Formula & Space group & Functional & Constant-volume heat capacity (Cv, 50 K) [J/(mol K)] & Constant-volume heat capacity (Cv, 100 K) [J/(mol K)] & Constant-volume heat capacity (Cv, 200 K) [J/(mol K)] & Constant-volume heat capacity (Cv, 298 K) [J/(mol K)] & Constant-volume heat capacity (Cv, 600 K) [J/(mol K)] & Constant-volume heat capacity (Cv, 1000 K) [J/(mol K)] \\
\hline
monoclinic BaBiBO$_{4}$ & No. 11 & r2SCAN & 33.6 & 62.3 & 101.5 & 126.0 & 157.5 & 168.0 \\
lanthanum silver tin sulfide (La₃AgSnS₇) & P6₃ & r2SCAN & 90 & 182 & 256 & 278 & 294 & 298 \\
tetragonal ordered BeGe$_{0.5}$Si$_{0.5}$P$_{2}$ & No. 82 & r2SCAN & 8.0 & 27.2 & 59.2 & 76.4 & 92.8 & 97.2 \\
NiSn2F6 & P-3 & r2SCAN+U+rVV10 & 54.9 & 115.2 & 179.1 & 201.6 & 218.7 & 222.3 \\
tetragonal LaY(AsO$_{4}$)$_{2}$ & No. 82 & r2SCAN & 31 & 94 & 176 & 221 & 272 & 289 \\
ScNbIr₂Bi₂ intermetallic & Pmn2₁ & r2SCAN & 50.4 & 103.2 & 135.0 & 142.8 & 147.6 & 148.8 \\
tetragonal MgGaAlO$_{4}$ & No. 91 & r2SCAN & 5.6 & 28.7 & 84.0 & 119.7 & 157.5 & 168.0 \\
trigonal Ca$_{3}$Sb$_{2}$ & No. 164 & r2SCAN+rVV10 & 50.0 & 92.0 & 114.5 & 120.0 & 123.5 & 124.5 \\